Computed values

Compound  Symmetry  Functional  Result
Mg2MnBr6  P-31m  HSE06 hybrid DFT  calculated Eg (1L) 5.05 eV
PbC12N4H10Cl2  P-1  HSE06 hybrid DFT  calculated Eg (1L) 1.80 eV
TiP2S6  R3  HSE06 hybrid DFT  calculated Eg (1L) 2.32 eV
ZnSnGe2Cl8  P-1  HSE06 hybrid DFT  calculated Eg (1L) 4.03 eV
MgSe2O6F2  P-3  HSE06 hybrid DFT  calculated Eg (1L) 6.18 eV
C5H3ClCuN2O2  Pbcm  HSE06 hybrid DFT  calculated Eg (1L) 2.79 eV
Ge2SiAs3  C2/m  HSE06 hybrid DFT  calculated Eg (1L) 2.12 eV
AuAlS2  Pccm  HSE06 hybrid DFT  calculated Eg (1L) 2.87 eV
Nb3SBr7  P3m1  r2SCAN+rVV10  calculated Eg (1L) 1.01 eV
Pt2IrSe6  C2/m  r2SCAN+rVV10  calculated Eg (1L) 0.00 eV
BaSrCuSi  R3m  r2SCAN+rVV10  calculated Eg (1L) 0.00 eV
UO2(OH)2  Cmce  HSE06 hybrid DFT  calculated Eg (1L) 4.19 eV
Ca2AgSi  R3m  r2SCAN+rVV10  calculated Eg (1L) 0.00 eV
PtO2  Cmce  HSE06 hybrid DFT  calculated Eg (1L) 3.47 eV
ZnS2O6F2  P-3  HSE06 hybrid DFT  calculated Eg (1L) 7.52 eV
Y4P2Te  R-3m  r2SCAN+rVV10  calculated Eg (1L) 0.00 eV
CuClF  Pmmn  r2SCAN+rVV10  calculated Eg (1L) 1.33 eV; calculated monolayer direct band gap 1.36 eV
In2S5  C2/c  HSE06 hybrid DFT  calculated Eg (1L) 2.14 eV
Cd2Br3Cl  Pm  HSE06 hybrid DFT  calculated Eg (1L) 4.62 eV
Ge2VBr6  C2/m  HSE06 hybrid DFT  calculated Eg (1L) 2.91 eV
NaRhBr4  C2/m  HSE06 hybrid DFT  calculated Eg (1L) 2.03 eV
CoMn2O6  C2/m  r2SCAN+U+rVV10  calculated Eg (1L) 2.01 eV; calculated monolayer minimum same-spin direct bandgap 2.23 eV
Zr2AsTe2  R-3m  r2SCAN+rVV10  calculated Eg (1L) 0.00 eV